- gold zinc germanide AuZnGe (space group F4̄3m): r2SCAN volume of the unit cell (Z = 4) 224.3 Å³
- Ti₃Pd intermetallic (space group Pm3̄m): r2SCAN volume of the unit cell 65.01 Å³, number of atoms in the cell 4
- AgY (space group Pm-3m): MACE-MPA-0 (machine-learned potential) volume of the unit cell 48.75 Å³, number of atoms in the cell 2
- lanthanum bismuth aluminum oxide LaBiAl₂O₆ (space group P4/mmm): PBEsol volume of the unit cell 106.5 Å³, number of formula units Z 1
- Si₂VMo₂N₅ (space group R3m): PBEsol volume of the unit cell (hexagonal axes, Z = 3) 262.0 Å³, volume per atom 8.735 Å³
- vanadium gallium silicide VGaSi₂ (space group Immm): r2SCAN volume of the unit cell 109.2 Å³, number of formula units Z 2
- RuPtAl₂ intermetallic (space group P4/mmm): MACE-MPA-0 (machine-learned potential) volume of the unit cell (4 atoms) 55.55 Å³
- Ag23Cu(PO4)8 (space group I-4): r²SCANh volume of the unit cell (128 atoms) 1723 Å³
- DyGa2 (space group P6/mmm): r2SCAN volume of the unit cell 61.89 Å³, number of formula units Z 1
- zirconium molybdenum telluride ZrMo₃Te₈ (space group Pm): rVV10 volume of the unit cell (12 atoms) 326.8 Å³
- CaCuGa₃ intermetallic (space group F222): PBEsol+D3(BJ) volume of the unit cell 342.4 Å³, number of atoms in the cell 20
- Pb2RuTaO6 (space group P4/mmm): WC volume of the unit cell 127.4 Å³, number of atoms in the cell 10, volume per atom 12.74 Å³